Computed values

With r2SCAN+D3(BJ)-ATM, we obtain for NaLiNb2O6 (space group R3) a volume of the conventional unit cell (hexagonal axes, 30 atoms) of 354.4 Å³.
Calculations on MnCo2B4 (space group Immm) with LDA yield a volume of the conventional unit cell (Z = 2) of 101.8 Å³ and a volume per atom of 7.268 Å³.
Calculations on Zn2SeTe (space group P3m1, No. 156) with PBEsol yield a volume of the conventional unit cell of 100.6 Å³ and a number of formula units Z of 1.
With r²SCAN, we obtain for Sc2TiSi (space group P4/nmm) a volume of the conventional unit cell (Z = 2) of 161.8 Å³ and a volume per atom of 20.23 Å³.
Calculations on Al2GaPN2 (space group C2) with PET-OMAD-S (machine-learned potential) yield a volume of the conventional unit cell (Z = 2) of 136.4 Å³.
With MS1, we obtain for MoPt5 intermetallic (space group P4/mmm, No. 123) a volume of the conventional unit cell (Z = 1) of 88.89 Å³.
With MACE-MPA-0 (machine-learned potential), we obtain for cubic CdS (space group F-43m, No. 216) a volume of the conventional unit cell (8 atoms) of 210.4 Å³.
With r²SCAN, we obtain for SrVNO2 (space group Ima2, No. 46) a volume of the conventional unit cell (Z = 4) of 240.5 Å³ and a volume per atom of 12.03 Å³.
Calculations on B2 MgAg (space group Pm-3m) with PBE+D3(BJ) yield a volume of the conventional unit cell (2 atoms) of 34.91 Å³ and a volume per atom of 17.46 Å³.
With r²SCAN, we obtain for zirconium oxide (Zr2O) (space group Pnnm, No. 58) a volume of the conventional unit cell (Z = 2) of 95.31 Å³.
With PET-OMAD-S+D3(BJ) (machine-learned potential), we obtain for Li2MgSb2O7 (space group I4/mmm, No. 139) a volume of the conventional unit cell (24 atoms) of 270.5 Å³.
With r²SCAN, we obtain for BaZn2 intermetallic (space group C2/m, No. 12) a volume of the conventional unit cell (Z = 4) of 319.8 Å³ and a volume per atom of 26.65 Å³.
Calculations on RuIr2Cu intermetallic (space group P4/mmm, No. 123) with r²SCAN yield a volume of the conventional unit cell of 53.72 Å³ and a number of atoms in the cell of 4.
Calculations on magnesium cobalt sulfide (MgCo2S4) (space group Fd-3m, No. 227) with SCAN yield a volume of the conventional unit cell of 925.4 Å³ and a number of atoms in the cell of 56.
With r2SCAN+rVV10, we obtain for ordered Cs0.25Li0.75At (space group Pm, No. 6) a volume of the conventional unit cell (16 atoms) of 626.1 Å³.
With PBE, we obtain for PbB2GeO6 (space group R-3, No. 148) a volume of the conventional unit cell (hexagonal axes, 30 atoms) of 343.0 Å³ and a volume per atom of 11.43 Å³.
With r²SCAN, we obtain for CaYNi10 intermetallic (space group Pmmm, No. 47) a volume of the conventional unit cell of 159.7 Å³ and a number of formula units Z of 1.
With PBEsol, we obtain for hafnium germanide (Hf3Ge2) (space group P4/mbm, No. 127) a volume of the conventional unit cell (10 atoms) of 184.0 Å³ and a volume per atom of 18.40 Å³.
Calculations on potassium tin bromide (KSnBr3) (space group Cmcm, No. 63) with PBEsol yield a volume of the conventional unit cell of 658.5 Å³ and a number of formula units Z of 4.
With r2SCAN+U, we obtain for copper vanadium oxide (CuVO3) (space group Pna2_1, No. 33) a volume of the conventional unit cell of 198.8 Å³ and a number of atoms in the cell of 20.
Calculations on PbTi2SnO6 (space group P4/mmm) with SevenNet-0 (machine-learned potential) yield a volume of the conventional unit cell (Z = 1) of 124.1 Å³ and a volume per atom of 12.41 Å³.
Calculations on rubidium aluminum fluoride (Rb2AlF5) (space group P4/mmm, No. 123) with r²SCAN yield a volume of the conventional unit cell of 144.2 Å³ and a number of formula units Z of 1.
With vdW-DF-cx, we obtain for NaInZrBr6 (space group R3) a volume of the conventional unit cell (hexagonal axes) of 854.3 Å³, a number of formula units Z of 3 and a volume per atom of 31.64 Å³.
With r²SCAN, we obtain for manganese tungsten silicide (Mn2WSi) (space group Fm-3m, No. 225) a volume of the conventional unit cell of 190.1 Å³, a number of atoms in the cell of 16 and a volume per atom of 11.88 Å³.
Calculations on CaAg2PuCl8 (space group P2/m) with r2SCAN+rVV10 yield a volume of the conventional unit cell of 315.2 Å³ and a number of atoms in the cell of 12.
Calculations on potassium gallium phosphide (K3GaP2) (space group C2/c, No. 15) with HSE06 yield a volume of the conventional unit cell (24 atoms) of 899.1 Å³.
With PBEsol, we obtain for MgSiO3 (space group R3c, No. 161) a volume of the conventional unit cell (hexagonal axes) of 252.7 Å³ and a number of formula units Z of 6.
With PET-OMat-S+D3(BJ) (machine-learned potential), we obtain for barium magnesium antimonide (BaMg2Sb2) (space group C2/c, No. 15) a volume of the conventional unit cell of 618.1 Å³ and a number of atoms in the cell of 20.
With LDA, we obtain for FeNi5 intermetallic (space group P-62m, No. 189) a volume of the conventional unit cell (Z = 1) of 60.92 Å³.
Calculations on BiCuCoSn (space group P3m1) with PBEsol yield a volume of the conventional unit cell (Z = 1) of 73.24 Å³.
Calculations on HfAu2 intermetallic (space group I4/mmm, No. 139) with PBE+D3 yield a volume of the conventional unit cell of 108.8 Å³ and a number of atoms in the cell of 6.
With LDA, we obtain for In5Sb3Se3 (space group Pmm2, No. 25) a volume of the conventional unit cell of 354.2 Å³ and a number of formula units Z of 1.